Simulation summary

1. Cd3HgSb4As4 in R3m, no. 160: DFT-r2SCAN unit-cell volume (hexagonal axes) 922.1 Å³, number of atoms in the cell 36, volume per atom 25.61 Å³
2. Mo3Pt5 in Pmm2: MEAM (force field) unit-cell volume 119.2 Å³, number of atoms in the cell 8